Calculated properties

compound  space group  case  experimental value  method  remark  result
CsZn4As3 (cesium zinc arsenide)  #123  -  -  DFT (r2SCAN)  -  magnetic moment 0.00 Bohr magnetons per atom
GaNbF6 (gallium niobium fluoride)  #148  -  -  r²SCAN+rVV10  -  calculated band gap 3.79 eV
La4Lu  R-3m  -  -  DFT (r2SCAN)  -  E_form 0.03 eV per atom
Li4Cu2NiO5  Pmmm  -  -  DFT (r2SCAN)  -  calculated lowest direct bandgap 1.13 eV
fcc palladium  -  at p = 2 GPa  Pd (Fm-3m) at ambient pressure: plasma energy 5.67 eV (from infrared Drude fit, optical)  AM05  -  density of states within about 0.2 eV of the Fermi energy 2.121 states/eV per atom; mean Fermi velocity ⟨vF⟩ 2.995 10⁵ m/s; unscreened plasma energy averaged over polarisation directions 7.522 eV; directionally averaged resistivity–mean free path product 4.054 10⁻¹⁶ Ω m²
KYS2 (potassium yttrium sulfide)  #166  -  -  DFT (PBEsol)  -  bulk elastic modulus 47 GPa
SnHfSi2O8  #35  N replacing O (N_O) (site 4 of 4), substituted fraction x = 1/16  -  DFT (PBE)  -  unit cell dimension a 6.382 Å; unit-cell edge length b 6.430 Å; c 6.016 Å; average nearest-neighbor distance at the 3-coordinate dopant site 1.975 Å; change in average atomic volume 0.357 %
K2CuVSe4 (potassium copper vanadium selenide)  #70  -  -  DFT (PBE)  -  density 3.66 g cm⁻³; E_hull (compound itself excluded from the hull) 12 meV per atom; atomization energy per atom 3.54 eV per atom
CoB (cobalt monoboride)  #62  (100)-oriented surface, 5.1 Å thick film  -  rVV10  doubtful: it includes the strain energy of another functional's geometry  γ_surf 3.16 J/m²
V3Tc2F15 (vanadium technetium fluoride)  #2  -  -  r²SCAN+U  -  density 4.03 g cm⁻³; E_hull (compound itself excluded from the hull) 17 meV per atom; DOS(EF) 0.09 per eV per atom
WTe2  -  sheet  -  rev-vdW-DF2  -  ionization potential 4.91 eV
Mo3Te2O15  #9  -  -  r²SCAN, of the electrons alone, at long wavelengths  -  refraction index 2.346; birefringence 0.197
wurtzite indium nitride  -  -1.5% (0001) biaxial strain  unstrained InN (P63mc): Debye temperature 660 K (298 K)  DFT (PBEsol)  -  θD from the mean sound velocity 371.2 K
NbCuO3F  #2  -  -  DFT (r2SCAN)  -  density 4.95 g cm⁻³; atomization energy per atom 5.58 eV per atom
ScZr3S6  C2/m  -  -  DFT (r2SCAN)  -  E_form -1.94 eV per atom
intermetallic Gd6AuBi2  #189  -  -  DFT (r2SCAN)  -  E_form -0.79 eV per atom